Computed values

sodium silver bismuth oxide (NaAg3Bi2O6) (space group P-6c2) / r2SCAN meta-GGA / cell volume (24 atoms) 400.3 Å³ / volume per atom 16.68 Å³
Y5MgAg6 (space group Immm) / r2SCAN meta-GGA / unit cell volume 552.0 Å³ / number of atoms in the cell 24
disodium oxide (space group Fm-3m) / DFT-LDA / cell volume V 157.9 Å³ / number of formula units Z 4 / volume per atom 13.16 Å³
SiSn (space group P-6m2) / DFT (PBE) / conventional cell volume 111.3 Å³ / number of formula units Z 2
calcium rhodium oxide (CaRh2O4) (space group Pnma) / r2SCAN meta-GGA / cell volume 303.2 Å³ / number of formula units Z 4
barium titanium oxide (Ba4TiO6) (space group R-3c) / r2SCAN meta-GGA / unit cell volume (hexagonal axes) 1152 Å³ / number of atoms in the cell 66
lithium manganese antimonide (LiMnSb) (space group R-3m) / r2SCAN meta-GGA / unit cell volume (hexagonal axes, 18 atoms) 408.1 Å³
Na2PdI2Br4 (space group I4/mmm) / rev-vdW-DF2 / unit cell volume (Z = 2) 576.1 Å³